First-principles data

- ZrO₂, diffusion of the S_O-V_O complex, monoclinic, q=+2: DFT-HSE06 (remark: this method missed its lab check) migration barrier in the (1 0 0) plane 2.32 eV
- GaP, Sb hopping between interstitial positions, zinc-blende, q=-1: DFT-r2SCAN migration energy for three-dimensional diffusion 1.81 eV
- MoS₂, Li hopping between interstitial positions, bulk 2H, q=+1: RPA+ on HSE06's orbitals (remark: The program warned of gap_may_close; this method missed its lab check) migration barrier in the (0 0 1) plane 0.53 eV
- Y₂O₃, diffusion of the Ga_Y-V_Y complex, bixbyite, q=-3: RPA+ on HSE06's orbitals (remark: this method missed its lab check) migration energy for three-dimensional diffusion 2.40 eV
- La₂O₃ (P3̄m1), diffusion of the Ca_La-V_La complex, hexagonal, q=-4: DFT-HSE06 (remark: The guest and the vacancy have formal charges of one sign, so they may repel, and be kept together only by the definition) migration barrier in the (0 0 1) plane 1.49 eV, highest saddle-point energy for solute jumps 1.46 eV
- GeO2, S migration by the interstitial mechanism, α-quartz, charge 0: DFT-HSE06 (remark: this method missed its lab check) barrier height for migration in the [0 0 1] direction 1.08 eV
- Cs₂UO₄ (I4/mmm), Cs hopping between interstitial positions, ion charge: 1, path: the easiest: HSE06 on a learned potential's paths migration energy ΔEm 0.09 eV
- BaV₂O₆ (C222), Ba diffusion via vacancies, ion charge: 2, path: the easiest: HSE06 on a learned potential's paths migration energy ΔEm 1.67 eV
- InP, B hopping between interstitial positions, zinc-blende, q=+1: RPA+ on r²SCAN's orbitals migration energy for three-dimensional diffusion 0.92 eV
- TiO₂, Si hopping between interstitial positions, anatase, q=+4: RPA+ on HSE06's orbitals (remark: this method missed its lab check) migration energy for three-dimensional diffusion 1.76 eV
- In₂O₃, Mn hopping between interstitial positions, bixbyite, q=+2, unpaired electrons: 5: DFT-r2SCAN (remark: this method missed its lab check) migration energy for three-dimensional diffusion 0.74 eV
- ZnTe, As migration by the interstitial mechanism, zinc-blende, charge +1: DFT-HSE06 (remark: this method missed its lab check) migration energy for three-dimensional diffusion 0.77 eV
- RuB (P-6m2), B migration by the interstitial mechanism, path: the easiest: r²SCAN on a learned potential's paths migration energy ΔEm 0.90 eV
- Al₂O₃ (R3̄c), S hopping between interstitial positions, corundum, q=+2: DFT-HSE06 migration barrier in all three dimensions 2.26 eV
- SiC (P6₃mc), Be hopping between interstitial positions, 4H, q=+2: DFT-HSE06 migration barrier in the (0 0 1) plane 1.96 eV
- Si₂N₂O (Cmc2₁), Fe hopping between interstitial positions, orthorhombic, q=0, unpaired electrons: 2: DFT-r2SCAN ΔEm ([0 0 1] direction) 0.48 eV, upper limit on E_mig for (1 0 0) in-plane diffusion 2.27 eV